Simulation summary

At the HSE06 + SOC level, hole transport in PtGeS [Pca21, No. 29] shows a Seebeck coefficient S at T = 900 K and doping concentration 1e+18 cm⁻³ of 720 μV K⁻¹, a Seebeck coefficient S at T = 900 K and doping concentration 1e+19 cm⁻³ of 524 μV K⁻¹, a Seebeck coefficient S at T = 900 K and doping concentration 1e+20 cm⁻³ of 328 μV K⁻¹ and a Seebeck coefficient S at T = 900 K and doping concentration 1e+21 cm⁻³ of 149 μV K⁻¹.
At the HSE06 + SOC level, holes in SnGe3O8 [Immm] shows a Seebeck coefficient S at T = 900 K and doping concentration 1e+18 cm⁻³ of 690 μV K⁻¹, a Seebeck coefficient S at T = 900 K and doping concentration 1e+19 cm⁻³ of 492 μV K⁻¹, a Seebeck coefficient S at T = 900 K and doping concentration 1e+20 cm⁻³ of 298 μV K⁻¹ and a Seebeck coefficient S at T = 900 K and doping concentration 1e+21 cm⁻³ of 131 μV K⁻¹.
According to HSE06 + SOC, hole transport in calcium pyroniobate [C2/m, No. 12] has a Seebeck coefficient S at T = 900 K and doping concentration 1e+18 cm⁻³ of 882 μV K⁻¹, a Seebeck coefficient S at T = 900 K and doping concentration 1e+19 cm⁻³ of 683 μV K⁻¹, a Seebeck coefficient S at T = 900 K and doping concentration 1e+20 cm⁻³ of 485 μV K⁻¹ and a Seebeck coefficient S at T = 900 K and doping concentration 1e+21 cm⁻³ of 289 μV K⁻¹.
According to HSE06 + SOC, electron carriers in Sr3B2S6 [C2/c, No. 15] has a Seebeck coefficient S at T = 900 K and doping concentration 1e+18 cm⁻³ of -744 μV K⁻¹, a Seebeck coefficient S at T = 900 K and doping concentration 1e+19 cm⁻³ of -546 μV K⁻¹, a Seebeck coefficient S at T = 900 K and doping concentration 1e+20 cm⁻³ of -348 μV K⁻¹ and a Seebeck coefficient S at T = 900 K and doping concentration 1e+21 cm⁻³ of -152 μV K⁻¹.
According to r2SCAN + SOC, hole transport in gallaborane [C2/c, No. 15] has a Seebeck coefficient S at T = 900 K and doping concentration 1e+18 cm⁻³ of 749 μV K⁻¹, a Seebeck coefficient S at T = 900 K and doping concentration 1e+19 cm⁻³ of 550 μV K⁻¹, a Seebeck coefficient S at T = 900 K and doping concentration 1e+20 cm⁻³ of 353 μV K⁻¹ and a Seebeck coefficient S at T = 900 K and doping concentration 1e+21 cm⁻³ of 163 μV K⁻¹.
According to r2SCAN + SOC, electron carriers in magnesium zirconate [R-3, No. 148] has a Seebeck coefficient S at T = 900 K and doping concentration 1e+18 cm⁻³ of -853 μV K⁻¹, a Seebeck coefficient S at T = 900 K and doping concentration 1e+19 cm⁻³ of -655 μV K⁻¹, a Seebeck coefficient S at T = 900 K and doping concentration 1e+20 cm⁻³ of -456 μV K⁻¹ and a Seebeck coefficient S at T = 900 K and doping concentration 1e+21 cm⁻³ of -256 μV K⁻¹.
At the r2SCAN + SOC level, hole transport in Cd2Ge2As3P [C2, No. 5] (remark: The undoped crystal's own electrons and holes change the coefficient by 10 μV/K or more up to 10¹⁸ per cm³ at 600 K and up to 10¹⁹ at 900 K, and the second set's often at heavier doping and lower temperature too. Those values hang on the gap, and on giving electrons and holes the same relaxation time. r2SCAN usually makes a gap too narrow. HSE06 gives these bands a gap of 0.83 eV) shows a Seebeck coefficient S at T = 900 K and doping concentration 1e+18 cm⁻³ of 19 μV K⁻¹, a Seebeck coefficient S at T = 900 K and doping concentration 1e+19 cm⁻³ of 390 μV K⁻¹, a Seebeck coefficient S at T = 900 K and doping concentration 1e+20 cm⁻³ of 241 μV K⁻¹ and a Seebeck coefficient S at T = 900 K and doping concentration 1e+21 cm⁻³ of 111 μV K⁻¹.
At the r2SCAN + SOC level, electrons in RbHoSe2 [R-3m] shows a Seebeck coefficient S at T = 900 K and doping concentration 1e+18 cm⁻³ of -675 μV K⁻¹, a Seebeck coefficient S at T = 900 K and doping concentration 1e+19 cm⁻³ of -477 μV K⁻¹, a Seebeck coefficient S at T = 900 K and doping concentration 1e+20 cm⁻³ of -282 μV K⁻¹ and a Seebeck coefficient S at T = 900 K and doping concentration 1e+21 cm⁻³ of -114 μV K⁻¹.
At the r2SCAN + SOC level, holes in TmAgTe2 [P-421m] (remark: The undoped crystal's own electrons and holes change the coefficient by 10 μV/K or more up to 10¹⁸ per cm³ at 900 K, and the second set's often at heavier doping and lower temperature too. Those values hang on the gap, and on giving electrons and holes the same relaxation time. r2SCAN usually makes a gap too narrow. In the DFT code and without spin-orbit coupling, HSE06 gives these bands a gap of 1.40 eV) shows a Seebeck coefficient S at T = 900 K and doping concentration 1e+18 cm⁻³ of 580 μV K⁻¹, a Seebeck coefficient S at T = 900 K and doping concentration 1e+19 cm⁻³ of 414 μV K⁻¹, a Seebeck coefficient S at T = 900 K and doping concentration 1e+20 cm⁻³ of 233 μV K⁻¹ and a Seebeck coefficient S at T = 900 K and doping concentration 1e+21 cm⁻³ of 107 μV K⁻¹.
At the HSE06 + SOC level, electron carriers in Sr3B6O11F2 [P21, No. 4] shows a Seebeck coefficient S at T = 900 K and doping concentration 1e+18 cm⁻³ of -571 μV K⁻¹, a Seebeck coefficient S at T = 900 K and doping concentration 1e+19 cm⁻³ of -374 μV K⁻¹ and a Seebeck coefficient S at T = 900 K and doping concentration 1e+20 cm⁻³ of -187 μV K⁻¹.
According to r2SCAN + SOC, electron carriers in AuAsO4 [C2/c, No. 15] has a Seebeck coefficient S at T = 900 K and doping concentration 1e+18 cm⁻³ of -834 μV K⁻¹, a Seebeck coefficient S at T = 900 K and doping concentration 1e+19 cm⁻³ of -635 μV K⁻¹, a Seebeck coefficient S at T = 900 K and doping concentration 1e+20 cm⁻³ of -437 μV K⁻¹ and a Seebeck coefficient S at T = 900 K and doping concentration 1e+21 cm⁻³ of -238 μV K⁻¹.
According to HSE06 + SOC, electron carriers in BaSrMgSi2O7 [P21, No. 4] has a Seebeck coefficient S at T = 900 K and doping concentration 1e+18 cm⁻³ of -536 μV K⁻¹, a Seebeck coefficient S at T = 900 K and doping concentration 1e+19 cm⁻³ of -340 μV K⁻¹ and a Seebeck coefficient S at T = 900 K and doping concentration 1e+20 cm⁻³ of -158 μV K⁻¹.